Computed values

1. CaMgB14 (Imma, #74): DFT (r2SCAN) phonon contribution to the Helmholtz free energy (T = 50 K) 119 meV per atom, phonon contribution to the Helmholtz free energy (T = 100 K) 119 meV per atom, phonon contribution to the Helmholtz free energy (T = 200 K) 117 meV per atom, phonon contribution to the Helmholtz free energy (T = 298 K) 111 meV per atom, phonon contribution to the Helmholtz free energy (T = 600 K) 69 meV per atom, phonon contribution to the Helmholtz free energy (T = 1000 K) -35 meV per atom
2. GeB4O7 (Pmn21, #31), electrons in the conduction band: r2SCAN with spin–orbit coupling S (300 K, doping 1e+18 cm⁻³) -477 uV/K, S (300 K, doping 1e+19 cm⁻³) -282 uV/K, S (300 K, doping 1e+20 cm⁻³) -114 uV/K, S (300 K, doping 1e+21 cm⁻³) -23 uV/K
3. half-Heusler NbRuSb, Sb-site C (C(Sb)): r2SCAN with HSE06 band edges number of unpaired electrons in the +1 charge state 0.00, number of unpaired electrons in the 0 charge state 1, number of unpaired electrons in the -1 charge state 0.00
4. GeSbTeSe glass (atomic ratio Ge:Sb:Te:Se = 38:6:29:27): r2SCAN+rVV10 (remark: a learned potential made the glass) high-frequency dielectric constant 14.0, static permittivity εs 26.4
5. V2CrNi6 (C2/m, #12): DFT (r2SCAN) N_3d(EF) of V in states/(eV·V atom) 1.05, N_3d(EF) of Cr in states/(eV·Cr atom) 0.88, N_3d(EF) of Ni in states/(eV·Ni atom) 0.65
6. Co3NiP4 (Pm): DFT (r2SCAN) principal EFG component Vzz at the Ni site -2.07 ×10²¹ V/m², asymmetry parameter η of the Ni EFG tensor 0.29, Ni quadrupolar coupling constant CQ (absolute value) 8.12 MHz, position of the highest-frequency peak in the nickel NQR spectrum 4.12 MHz
7. Cs2AuBi (Cmcm, #63): MS2 directional harmonic mean hole mass ⟨1/mh*⟩⁻¹ 1.343 mₑ
8. LiScPt (Cmcm, #63): BEEF-vdW volumetric mass density 7.82 g/cm3, density of states at the Fermi energy 0.54 per eV per atom
9. PtTeS on CdPSe3: HSE06 with r2SCAN's spin-orbit shift theoretical Eg(bottom layer) 2.368 eV, theoretical Eg(top layer) 1.230 eV
10. C6H6N6S (P21/c): r2SCAN+rVV10 theoretical Eg 3.84 eV
11. VWCr2 (Fm-3m, #225): DFT (r2SCAN) bulk modulus K 272 GPa
12. Mg2CdZn2Se5 (Imm2, #44): r2SCAN and r2SCAN+rVV10 optical dielectric constant 5.43, ε_ionic 2.85, refractive index 2.33, optical anisotropy Δn 0.024, optical reflectivity at photon energies below Eg 0.160, electronic polarisability 35.5 Å³ per formula unit
13. Ca2Au3ZnSi4 (P-4m2, #115): DFT (r2SCAN) average Bader volume of Ca 13.5 Å3, average Bader volume of Au 25.4 Å3, average Bader volume of Zn 14.6 Å3, average Bader volume of Si 16.9 Å3
14. Hf3IrPd2Al3 (P-62m, #189), Ir-193 Moessbauer spectrometry: DFT (r2SCAN) iridium isomer shift referenced to metallic iridium 1.61 mm/s
15. CsSrCl3 (P4/mbm, #127): r2SCAN+rVV10 electron effective mass for density of states calculations 0.42 mₑ, NC (300 K) 6.8e+18 cm⁻³, E_CB2 − E_CB1 0.46 eV, hole effective mass 3.9 mₑ, valence-band density-of-states effective mass 6.9 mₑ, NV (300 K) 4.6e+20 cm⁻³
16. CaSeO3 (P21/c): DFT (r2SCAN) first-order pressure coefficient of the electronic gap -0.5 meV/GPa, theoretical derivative of the band gap with respect to ln V 0.03 eV, theoretical volume deformation potential of the minimum direct band gap -1.91 eV, inverse volume compressibility 58.6 GPa
17. Ag2HgGeTe3S (Cm), interstitial Cu: a hydrogen-like model (on r2SCAN+rVV10's band mass) (remark: a hydrogen-like estimate) donor transition level below the conduction band minimum 0.01 eV, ionization energy of the deepest defect level, measured from the nearer band edge 0.01 eV
18. Nb3V5O20 (P4, #75): DFT (r2SCAN) optical dielectric constant 5.19, frequency of the lowest-lying optic mode at the zone centre 63 cm-1, highest phonon frequency at Γ with the non-analytical term correction 1040 cm-1, max. principal BEC of V 8.85 e, maximum principal refractive index n_max 2.39
19. TiSiO4 (I41/amd), no spin: DFT (r2SCAN) volumetric mass density 4.00 g/cm3, crystal binding energy relative to isolated atoms 6.51 eV atom⁻¹
20. TaPt (Cmcm), +3% biaxial strain in the (010) plane: PET-OMAD-S (machine-learned potential) V/N 16.8 Å3/atom
21. V6WFe5 (Immm): DFT (r2SCAN) magnetic moment on the tungsten atom 0.47 μB
22. Zr3FeB7 (Cmcm, #63): DFT (r2SCAN) dNN(B–B) 1.76 Å, Fe–B nearest-neighbor distance 2.22 Å, Zr–B nearest-neighbor distance 2.48 Å
23. Sc4FeZn3 (P4/mmm, #123): DFT (PBEsol) formation energy from the elements -0.32 eV atom⁻¹
24. LaAg3Al (I4mm, #107): DFT (r2SCAN) L* 84, CIE a* -1, b* value 8, CIELAB chroma C* 8